According to r2SCAN+rVV10, tetragonal V<sub>3</sub>B<sub>2</sub> (100)/monoclinic LaTaO<sub>4</sub> (001) has a shortest interatomic distance across the interface of 1.89 Å and an interface dipole potential of 0.326 eV.

According to r2SCAN+rVV10, AlB2-type YSi<sub>2</sub> (10-10)/tetragonal AlGaAs<sub>2</sub> (001) [zincblende (100)] has a shortest interatomic distance across the interface of 2.50 Å and an interface dipole potential of -0.333 eV.

At the r2SCAN+rVV10 level, tetragonal YSi<sub>2</sub> (001)/cubic PbS (100) shows a shortest interatomic distance across the interface of 2.52 Å.

At the r2SCAN+rVV10 level, fcc Co (111)/tetragonal K<sub>2</sub>UO<sub>4</sub> (001) shows a shortest interatomic distance across the interface of 2.03 Å and an interface dipole potential of 2.69 eV.

At the r2SCAN+rVV10 level, P63/mmc Nb2GaC(10-10) on Pnnm PtO2(010) shows a shortest interatomic distance across the interface of 2.01 Å and an interface dipole potential of -3.01 eV.

According to r2SCAN+rVV10, cubic Fe (110)/cubic IrP<sub>3</sub> (110) has a shortest interatomic distance across the interface of 2.16 Å and an interface dipole potential of 0.69 eV.

According to r2SCAN+rVV10, Pm-3m FeNi3(111) on R-3c InF3(0001) has a shortest interatomic distance across the interface of 1.92 Å and an interface dipole potential of 0.12 eV.

At the r2SCAN+rVV10 level, α-Pa (110)/trigonal Si<sub>3</sub>N<sub>4</sub> (10-10) shows a shortest interatomic distance across the interface of 2.14 Å and an interface dipole potential of 0.01 eV.

According to r2SCAN+rVV10, tetragonal SnO<sub>2</sub> (100)/SiO<sub>2</sub> (001) (I-42d) has a shortest interatomic distance across the interface of 1.68 Å.

According to r2SCAN+rVV10, cubic RuAl (110)/rhombohedral GeTe (11-20) has a shortest interatomic distance across the interface of 2.43 Å and an interface dipole potential of 0.22 eV.

At the r2SCAN+rVV10 level, hexagonal LiPd (10-11)/orthorhombic KO (111) shows a shortest interatomic distance across the interface of 1.80 Å and an interface dipole potential of 2.08 eV.

According to r2SCAN+rVV10, Ccce AuSn4(010) on Fm-3m PbTe(100) has a shortest interatomic distance across the interface of 2.92 Å.

At the r2SCAN+rVV10 level, P63/mmc LaSeF(10-10) on Fd-3m ZnGa2O4(100) shows a shortest interatomic distance across the interface of 2.06 Å.

According to r2SCAN+rVV10, a film of WSi2(001) (I4/mmm) on Cs2PtCl6(100) (Fm-3m) has a shortest interatomic distance across the interface of 2.15 Å and an interface dipole potential of 0.12 eV.

According to r2SCAN+rVV10, MAX-phase Ti<sub>2</sub>AlN (0001)/orthorhombic Sb<sub>2</sub>S<sub>3</sub> (101) has a shortest interatomic distance across the interface of 2.29 Å and an interface dipole potential of -0.63 eV.

According to r2SCAN+rVV10, cubic La (111)/hexagonal AlN (10-10) has a shortest interatomic distance across the interface of 2.59 Å and an interface dipole potential of -0.08 eV.

According to r2SCAN+rVV10, fluorite-type NiSi<sub>2</sub> (111)/orthorhombic BaZnOS (001) has a shortest interatomic distance across the interface of 2.17 Å and an interface dipole potential of 0.76 eV.

According to r2SCAN+rVV10, SiO<sub>2</sub> (101) (I-42d)/rhombohedral RbHoSe<sub>2</sub> (0001) has a shortest interatomic distance across the interface of 2.75 Å.

At the r2SCAN+rVV10 level, orthorhombic Pd<sub>3</sub>S (001)/hcp Lu (10-10) shows a shortest interatomic distance across the interface of 2.65 Å.

At the r2SCAN+rVV10 level, Fd-3m Ge(111) on P-3m1 Sm2O2S(0001) shows a shortest interatomic distance across the interface of 2.99 Å.

At the r2SCAN+rVV10 level, R-3m Bi2Te3(0001) on F-43m BN(111)B shows a shortest interatomic distance across the interface of 2.13 Å and an interface dipole potential of -1.03 eV.

According to r2SCAN+rVV10, cubic ScAs (100)/trigonal Cs<sub>2</sub>PtC<sub>2</sub> (10-10) has a shortest interatomic distance across the interface of 3.63 Å and an interface dipole potential of 2.72 eV.

At the r2SCAN+rVV10 level, cubic LaS (100)/orthorhombic FeP<sub>2</sub> (101) shows a shortest interatomic distance across the interface of 2.86 Å and an interface dipole potential of -3.01 eV.

According to r2SCAN+rVV10, tetragonal Sn (101)/β-NaN<sub>3</sub> (01-12) has a shortest interatomic distance across the interface of 2.97 Å and an interface dipole potential of 0.455 eV.